First-principles data

Calculations on C_B–Mg_B in h-BN in P6_3/mmc with HSE06 hybrid DFT (remark: C_B–Mg_B(-2) has rearranged away from the named sites; shallow levels aren't counted) yield a lowest stable net charge of -2 e.
With r2SCAN meta-GGA, we obtain for orthorhombic Ag5 F2 S4 V1 in Amm2 an E_hull of 197 meV atom⁻¹, an energy of cohesion of 3.42 eV atom⁻¹ and a crystallographic density Dx of 5.49 g cm⁻³.
With MACE-MPA-0 (machine-learned potential), we obtain for WCo2 in Cmcm an E_f of 0.03 eV atom⁻¹.
With r2SCAN+U, we obtain for Ce2PuO4Te in P4/mmm an average Bader volume of Ce of 18.9 Å3, an average Bader volume of Pu of 16.1 Å3, an average Bader volume of O of 12.9 Å3 and an average Bader volume of Te of 40.5 Å3.
With r2SCAN+U+rVV10, we obtain for monoclinic CoC2O4·2H2O(20-1) (2 H termination above O, from the bulk band edges) a surface ionization energy of 5.61 eV.
Calculations on HfGe2 in Cmcm with r2SCAN meta-GGA yield a centroid of the Hf-projected phonon DOS of 121 cm^-1 and a centroid of the Ge-projected phonon DOS of 171 cm^-1.
With r2SCAN meta-GGA, we obtain for tetragonal Ni12 Sn3 Ta1 in P4/mmm an unscreened Drude plasma energy of 2.06 eV, a minimum principal-axis bare plasma energy ħω_p,min of 1.33 eV, a first (lowest) plasmon energy of 16.73 eV, a Q_LSP (−ε′/ε″) at 633 nm of 0.45, a total solar absorptance of an opaque surface of 37 % and a luminous transmittance of a 10 nm thick film of 23 %.
Calculations on trigonal Gd6 Mg1 S14 Si2 in P3 with r2SCAN meta-GGA yield an E_hull of 0.0 meV atom⁻¹, an energy of cohesion of 5.24 eV atom⁻¹ and a crystallographic density Dx of 5.00 g cm⁻³.
Calculations on rhombohedral O12 Tl6 W1 in R-3 with revPBE0 yield a volume per atom of 13.7 Å³ per atom.
Calculations on C4H8N12Se6 in P21/c with HSE06+D3(BJ) (remark: doubtful: the gap is so narrow that the bands may be inverted) yield a directionally averaged hole effective mass (harmonic mean) of 0.832 mₑ.
Calculations on the point defect Be_B in rhombohedral B6 Ba2 Mg1 O12 in R-3 with HSE06 hybrid DFT yield a trap level Et − Ev (−/0) of 1.65 eV and a trap depth Ec − Et (−/0) of 5.54 eV.
Calculations on rhombohedral Ir1 Ni1 in R-3m with r2SCAN meta-GGA yield a Vzz at the Ni nucleus of 1.76 ×10²¹ V/m², a ηQ(Ni) of 0.00, an unsigned quadrupole coupling constant (QCC) of Ni of 6.88 MHz and a highest nuclear quadrupole resonance frequency of nickel of 3.44 MHz.